Computed values

When BaCa$_2$Au$_6$ (Immm) is calculated with r2SCAN, the average Bader volume of Ba is 25.6 Å3, the average Bader volume of Ca is 13.4 Å3 and the average Bader volume of Au is 28.4 Å3.

We ran r²SCAN with HSE06's shift on melt-quenched amorphous Ta$_{16.8}$Si$_{13.7}$O$_{69.5}$ (remark: a learned potential made the glass) and found that its calculated Tauc gap is 5.023 eV and its index of refraction (n) for 633 nm light is 1.799.

We ran r²SCAN+rVV10 on YBi2 (Pnma) and found that its volume is 29.9 A^3/atom.

When Cu$_5$Al$_5$GeO$_{12}$ (P2/m) is calculated with r²SCAN+U+rVV10, the bulk elastic modulus is 171 GPa.

When Ba$_2$Pd$_4$AgGe$_3$ (P$\bar{4}$m2) is calculated with r2SCAN, the volume-specific absorption cross-section σ$_{abs}$/V of a small sphere in H₂O (400–700 nm) is 29 μm²/μm³ and the volume-specific absorption cross-section σ$_{abs}$/V of a small sphere in H₂O (700–1350 nm) is 7.2 μm²/μm³.

We ran r²SCAN+rVV10 on C$_{28}$H$_{28}$CuN$_{14}$ (P$\bar{1}$) and found that its minimum C–H interatomic distance is 1.08 angstrom, its d$_{NN}$(N–N) is 1.18 angstrom, its minimum C–N interatomic distance is 1.32 angstrom, its d$_{NN}$(C–C) is 1.37 angstrom and its minimum Cu–N interatomic distance is 1.99 angstrom.

When a random alloy of Ba0.625Sr0.375Cu2O2 (I41/amd) is calculated with r2SCAN, the mixing energy is 2.0 meV per atom, the regular solution parameter Ω is 0.042 eV per shared site, the ρ is 5.86 g/cc and the relative volume deviation from Vegard's law is 0.0 %.

We ran HISS on HgIn$_4$Sb$_4$S (R3m) and found that its calculated E$_g$ is 0.44 eV.

We ran r2SCAN on the In$_{Hf}$–Si$_{Hf}$ complex in monoclinic HfO$_2$ (P2$_1$/c) and found that its ε(−1/0) − E$_v$ is 0.48 eV.

When O$_{i}$ in TlAlSiO$_4$ (Pnma) is calculated with r²SCAN with HSE06 band edges, the ε(+1/+2) − E$_v$ is 1.03 eV, the E$_c$ − ε(+1/+2) is 3.80 eV, the ε(0/+1) − E$_v$ is 1.05 eV, the E$_c$ − ε(0/+1) is 3.77 eV, the ε(−1/0) − E$_v$ is 2.44 eV and the E$_c$ − ε(−1/0) is 2.38 eV.

When GdLuV$_2$O$_8$ (I$\bar{4}$m2) is calculated with r2SCAN, the E$_f$ is -3.24 eV atom⁻¹.

When the (0001) surface of Zr3O (R32) (ending in O over 3 Zr) is calculated with r2SCAN, the vacuum work function is 3.91 eV.

We ran r2SCAN on TiFeCoIn (F$\bar{4}$3m) and found that its elastic constant C$_{11}$ is 210 GPa, its elastic constant C$_{12}$ is 94.1 GPa and its elastic constant C$_{44}$ is 91.1 GPa.

We ran HSE06 on Ti$_2$NbV$_2$Fe (C2/m) (-3% biaxial strain in the (100) plane) and found that its lowest zone-centre optic mode frequency (negative when imaginary) is 121.5 1/cm.

We ran r²SCAN+rVV10 on BaTaSbS6 (P312) and found that its effective mass of holes in the a–b plane is 1.8 mₑ and its hole eff. mass (c direction) is 1.6 mₑ.

When fcc Ac(110) on cubic SrZrO$_3$(100), lattice match 4 is calculated with r²SCAN+rVV10, the d$_{min}$ (film–substrate) is 2.57 angstrom and the dipole potential step across the interface is 1.35 eV.

We ran HSE06 on Cs$_4$RbKBi$_2$ (P$\bar{6}$m2) and found that its calculated lowest direct bandgap is 0.60 eV, its calculated band gap including spin-orbit coupling is 0.11 eV and its calculated smallest same-k valence-to-conduction gap with SOC is 0.11 eV.

We ran r2SCAN on Zr$_3$BP (Cmcm) and found that its Zr-4d N(E$_F$) per eV per Zr atom is 0.88, its B-2p N(E$_F$) per eV per B atom is 0.17 and its P-3p N(E$_F$) per eV per P atom is 0.070.

We ran r²SCAN+rVV10 on Sr$_2$EuSe$_3$ (P$\bar{3}$m1) and found that its absorptive part of the interband relative permittivity at 3 eV is 0.63 and its absorptive part of the interband relative permittivity at 5 eV is 5.1.

We ran r²SCAN with HSE06 band edges on Tm on Sc's site in RbBaScSi3O9 (P21/c) (in the growth that favours it most) and found that its formation energy E$_f$ of the defect with charge 0 for a Fermi level at the top of the valence band is -0.06 eV.

When LaZrF$_7$ (P2$_1$) is calculated with r2SCAN, the m$_e$*[010] is 3.7 mₑ, the electron mass parallel to the a-axis is 5.2 mₑ and the effective electron mass along c* is 43 mₑ.

We ran HSE06+D3(BJ) on C6H3F3 (C2/c) (at 3 GPa) and found that its calculated min. direct gap is 5.496 eV.

When CrCo2GaC (P4/mmm) is calculated with r2SCAN, the mean atoms-in-molecules (AIM) charge on Cr is 0.91 e, the mean atoms-in-molecules (AIM) charge on Co is 0.19 e, the mean atoms-in-molecules (AIM) charge on Ga is 0.08 e and the mean atoms-in-molecules (AIM) charge on C is -1.38 e.

When La4Ni3RuSi4 (P-4m2) is calculated with r2SCAN, the calculated E$_g$ is 0.00 eV.

We ran HSE06 on Nb$_{Ti}$ in melt-quenched amorphous TiO$_2$ (remark: this method failed its lab check; a learned potential made the glass; the carrier often lies away from the defect) and found that its standard deviation of the thermodynamic transition level ε(+1/0) with respect to the VBM, over sites is 0.20 eV.

When C$_{12}$H$_{12}$CoS (C2) is calculated with r²SCAN+rVV10 shifted to the HSE06 gap, the calculated absorption onset relative to the band gap is 0.08 eV, the direct absorption onset at α = 10 μm⁻¹ is 2.26 eV, the α at 589 nm (direct transitions only) is 0.00 per μm and the photovoltaic efficiency limit of a 0.5 μm film from direct optical transitions is 14.6 %.

We ran HSE06 with spin–orbit coupling on CB electrons in ilmenite-type AgSbO$_3$ and found that its Seebeck coefficient (1e+18 cm⁻³ doping, 600 K) is -420 μV K⁻¹, its Seebeck coefficient (1e+19 cm⁻³ doping, 600 K) is -228 μV K⁻¹ and its Seebeck coefficient (1e+20 cm⁻³ doping, 600 K) is -78 μV K⁻¹.

When the orthorhombic Cr$_3$C$_2$(001)/cubic C(100) contact is calculated with r²SCAN+rVV10 with HSE06 band edges (remark: this method failed a lab check: a barrier's change between two metals on one substrate), the Schottky barrier Φ$_n$ is 3.91 eV and the Schottky barrier Φ$_p$ is 1.39 eV.

When a film of Re(0001) on tetragonal zirconia-type ZrO$_2$(001) is calculated with r²SCAN+rVV10, the equilibrium interfacial distance d$_0$ is 1.74 angstrom.

We ran r²SCAN+U on Cu2MnGeO4 (C222) and found that its elastic shear modulus is 15 GPa and its elastic modulus (E) is 42 GPa.

We ran PBEsol+D3 on Cu2ZnSnS3Se (P1) (remark: doubtful: the gap is so narrow that the bands may be crossed or inverted) and found that its calculated min. direct gap is 0.046 eV.

When Hf2TiIn (I4/mmm) is calculated with r2SCAN, the abs(m$_{spin}$) on Ti (SOC) is 0.70 μB.